{"compound": "Y₃MgRh₈", "space_group": "R3m", "method": "r²SCAN", "unit cell volume (hexagonal axes) [Å³]": 618.5, "number of formula units Z": 3}
{"compound": "Ga-I", "method": "PET-MAD-S 1.6 (machine-learned potential)", "volume of the conventional unit cell [Å³]": 153.4, "number of atoms in the cell": 8}
{"compound": "Mg₄WTe₃O₁₆", "space_group": "C2", "method": "PET-OMat-S+D3(BJ) (machine-learned potential)", "unit cell volume [Å³]": 536.7, "number of atoms in the cell": 48}
{"compound": "BaCaTi₂O₆", "space_group": "P4/mmm", "method": "SevenNet-l3i5 (machine-learned potential)", "unit cell volume (10 atoms) [Å³]": 124.3}
{"compound": "Ca₂NiRh", "space_group": "Immm", "method": "LDA", "cell volume V (8 atoms) [Å³]": 141.6, "volume per atom [Å³]": 17.71}
{"compound": "ZnSn₂O₅", "space_group": "C2/c", "method": "r²SCAN", "unit cell volume (32 atoms) [Å³]": 444.5, "volume per atom [Å³]": 13.89}
{"compound": "PbMnF₆", "space_group": "R-3", "method": "HSE06", "cell volume (hexagonal axes) [Å³]": 409.2, "number of formula units Z": 3}
{"compound": "Nb₃Te₄Se₂", "space_group": "C2/m", "method": "r2SCAN+rVV10", "unit-cell volume [Å³]": 452.9, "number of formula units Z": 2, "volume per atom [Å³]": 25.16}
{"compound": "Mg₂ZrGeO₆", "space_group": "R3", "method": "SevenNet-0 (machine-learned potential)", "conventional cell volume (hexagonal axes) [Å³]": 330.3, "number of formula units Z": 3, "volume per atom [Å³]": 11.01}
{"compound": "GaSb", "method": "GGA-PBE", "volume of the unit cell (8 atoms) [Å³]": 240.0}
{"compound": "RaLa₂ZnO₅", "space_group": "I4/mcm", "method": "r²SCAN", "cell volume (36 atoms) [Å³]": 564.5}
{"compound": "Ti₃V₂CN₄", "space_group": "R-3m", "method": "GFN1-xTB (tight binding)", "cell volume (hexagonal axes) [Å³]": 253.9, "number of atoms in the cell": 30}
{"compound": "Ge₂SiC", "space_group": "P3m1", "method": "LDA", "unit cell volume (Z = 1) [Å³]": 62.97, "volume per atom [Å³]": 15.74}
{"compound": "GdOs₂CP", "space_group": "Cmcm", "method": "r²SCAN", "volume of the unit cell [Å³]": 298.6, "number of atoms in the cell": 20, "volume per atom [Å³]": 14.93}
{"compound": "MgHg₄Zn₂Se₇", "space_group": "Imm2", "method": "SG4", "conventional cell volume [Å³]": 743.3, "number of atoms in the cell": 28}
{"compound": "KBeAs", "space_group": "P6₃/mmc", "method": "GGA-PBE", "unit cell volume [Å³]": 138.3, "number of formula units Z": 2}
{"compound": "Sc2MnGe2", "space_group": "P4/mbm", "method": "r²SCAN", "remark": "not the ground state", "unit-cell volume (10 atoms) [Å³]": 182.7}
{"compound": "Zr₆Ti₄MgAg", "space_group": "I4/mmm", "method": "PET-MAD-S 1.6 (machine-learned potential)", "remark": "doubtful: it relaxed to a cell whose proportions differ from the given one's by over 8%", "volume of the conventional unit cell [Å³]": 496.8, "number of formula units Z": 2, "volume per atom [Å³]": 20.70}
{"compound": "La₃CuSn₂", "space_group": "Pnma", "method": "r²SCAN", "volume of the conventional unit cell (24 atoms) [Å³]": 729.1}
{"compound": "Cd₂Hg₂Se₃Te", "space_group": "Pm", "method": "GGA-PBEsol", "volume of the conventional unit cell [Å³]": 240.2, "number of atoms in the cell": 8}
{"compound": "AuCu₅Br₆", "space_group": "P3m1", "method": "LDA", "unit cell volume [Å³]": 265.6, "number of atoms in the cell": 12, "volume per atom [Å³]": 22.13}
{"compound": "Cr4AgZnSe8", "space_group": "F-43m", "method": "r²SCAN", "conventional cell volume [Å³]": 1194, "number of formula units Z": 4}
{"compound": "MgZr₃Cu₂NiAl₂", "space_group": "Amm2", "method": "r2SCAN+SOC", "unit-cell volume (18 atoms) [Å³]": 302.2, "volume per atom [Å³]": 16.79}
{"compound": "CsK2SbF6", "space_group": "R3", "method": "r²SCAN", "cell volume (hexagonal axes) [Å³]": 612.9, "number of atoms in the cell": 30}
{"compound": "In₃Te", "space_group": "R-3m", "method": "r2SCAN+rVV10", "unit cell volume (hexagonal axes) [Å³]": 345.4, "number of formula units Z": 3, "volume per atom [Å³]": 28.78}
{"compound": "AlB₂", "space_group": "P6/mmm", "method": "SevenNet-l3i5 (machine-learned potential)", "volume of the conventional unit cell [Å³]": 25.68, "number of atoms in the cell": 3}
{"compound": "WSn₂S₄Se₂", "space_group": "P3m1", "method": "rev-vdW-DF2", "volume of the conventional unit cell (Z = 1) [Å³]": 202.3}
{"compound": "MgCuZn", "space_group": "P6₃/mmc", "method": "r2SCAN+rVV10", "volume of the conventional unit cell [Å³]": 89.04, "number of atoms in the cell": 6, "volume per atom [Å³]": 14.84}
{"compound": "chalcopyrite CuAlSe₂", "space_group": "I-42d", "method": "LDA", "cell volume (16 atoms) [Å³]": 339.3}
{"compound": "K₂Ba₂SbBi", "space_group": "P4mm", "method": "HSE06", "unit cell volume [Å³]": 305.6, "number of formula units Z": 1}
{"compound": "SmPd₂Al₂", "space_group": "I4/mmm", "method": "SevenNet-0 (machine-learned potential)", "remark": "doubtful: it relaxed to a cell whose proportions differ from the given one's by over 8%", "unit-cell volume (10 atoms) [Å³]": 192.7}
{"compound": "Ga₅N₃As₂", "space_group": "C2", "method": "GGA-PBEsol", "cell volume [Å³]": 301.5, "number of formula units Z": 2, "volume per atom [Å³]": 15.08}